DFT results

| Compound | Symmetry | Functional | Result |
|---|---|---|---|
| CsCoRuF6 | P-1, triclinic | r2SCAN+U shifted to the HSE06 gap | RI at 589 nm (vibration direction 18° from a) 1.61; 589 nm refractive index for polarization 57° off the c-axis 1.61; refractive index n at 59° from [010] (λ = 589 nm) 1.65 |
| ErI2Br | C2/m | r2SCAN+rVV10 shifted to the HSE06 gap | 589 nm refractive index for polarization 42° off the c-axis 2.04; index of refraction along b at a wavelength of 589 nm 2.07; RI at 589 nm (vibration direction 23° from a) 2.13 |